At the r2SCAN level, SmPaO$_4$ (P4/mmm, tetragonal) (remark: 4f moments left out) shows a magnetic moment per formula unit of 0.00 μB.
At the PBE level, Fe$_3$Rh (Pm$\bar{3}$n, cubic) shows a magnetic moment per formula unit of 8.89 μB.
According to PBE+U, NaMnFeF$_6$ (P321, trigonal) has a magnetic moment per formula unit of 0.00 μB.
At the r2SCAN+rVV10 level, VS$_2$ (R$\bar{3}$m, rhombohedral) shows a magnetic moment per formula unit of 1.00 μB.
According to HSEsol, olivine LiNiPO$_4$ (remark: not the ground state) has a magnetic moment per formula unit of 2.00 μB.
According to r2SCAN, AlWN$_3$ (R$\bar{3}$, rhombohedral) has a magnetic moment per formula unit of 0.00 μB.
At the r2SCAN+rVV10 level, In$_3$AsS$_6$ (R$\bar{3}$, rhombohedral) shows a magnetic moment per formula unit of 0.00 μB.
According to LDA (VWN), CaCu5-type YNi$_5$ (remark: doubtful: the smearing may have much effect on the result) has a magnetic moment per formula unit of 0.00 μB.
According to r2SCAN, CuP$_2$O$_6$ (Pbam, orthorhombic) has a magnetic moment per formula unit of 0.00 μB.
At the r2SCANh level, Ag$_7$Cd$_4$ZnGe$_4$S$_{16}$ (P1, triclinic) shows a magnetic moment per formula unit of 0.75 μB.
At the r2SCAN+U level, AgFeV2O7 (P-1) shows a magnetic moment per formula unit of 0.00 μB.
At the r2SCAN+rVV10 level, Cs$_2$LiScI$_6$ (Fm$\bar{3}$m, cubic) shows a magnetic moment per formula unit of 0.00 μB.
According to r2SCAN, GdRu$_2$Pb$_2$ (I4/mmm, tetragonal) (remark: another spin order may be lower) has a magnetic moment per formula unit of 7.15 μB.
According to r2SCAN+U, YWO4 (Cmmm) has a magnetic moment per formula unit of 0.00 μB.
At the r2SCAN+rVV10 level, SrSnS2 (P21/c) shows a magnetic moment per formula unit of 0.00 μB.
According to r2SCAN+rVV10, B$_7$O$_4$ (P$\bar{3}$m1, trigonal) has a magnetic moment per formula unit of 0.00 μB.
According to HSE06, Hg$_4$Te$_3$S (P$\bar{4}$m2, tetragonal) has a magnetic moment per formula unit of 0.00 μB.
According to r2SCAN, cubic SrMnO$_3$ has a magnetic moment per formula unit of 0.00 μB.
At the HSE06 level, HFeO2 (C2/c) shows a magnetic moment per formula unit of 0.00 μB.
According to r2SCAN, ScZr$_5$Be$_2$B$_{10}$ (C2/m, monoclinic) has a magnetic moment per formula unit of 0.00 μB.
According to r2SCAN, Mg2Ir3Ge (P-3m1) has a magnetic moment per formula unit of 0.00 μB.
At the r2SCAN level, MgZn4InAlO8 (P21/c) shows a magnetic moment per formula unit of 0.00 μB.
According to r2SCAN, Cu5Ni2O8 (Immm) has a magnetic moment per formula unit of 0.96 μB.
At the SCAN level, Cs$_2$MoBr$_6$ (P$\bar{3}$m1, trigonal) (remark: another spin order may be lower) shows a magnetic moment per formula unit of 2.00 μB.
According to PBE, Cs$_2$Na$_2$SnSe$_4$ (Ibam, orthorhombic) has a magnetic moment per formula unit of 0.00 μB.
At the r2SCAN level, Rb$_2$LaHgF$_8$ (P$\bar{1}$, triclinic) shows a magnetic moment per formula unit of 1.00 μB.
According to r2SCAN+rVV10, Sr$_3$LaAsTe$_2$Se (R3m, rhombohedral) has a magnetic moment per formula unit of 0.00 μB.
At the r2SCAN level, NaLiO (P4/nmm, tetragonal) shows a magnetic moment per formula unit of 0.00 μB.
At the r2SCAN level, Na$_3$Au$_2$O$_4$F (C2/m, monoclinic) shows a magnetic moment per formula unit of 0.00 μB.
At the PBE level, BaSrZrRuO$_6$ (Pmmm, orthorhombic) (remark: another spin order may be lower) shows a magnetic moment per formula unit of 1.98 μB.
At the r2SCAN level, LiSmS2 (R-3m) (remark: 4f moments left out) shows a magnetic moment per formula unit of 0.00 μB.
According to r2SCAN, Zr$_{63}$Os (Im$\bar{3}$m, cubic) (remark: the magnetic order is undecided) has a magnetic moment per formula unit of 1.47 μB.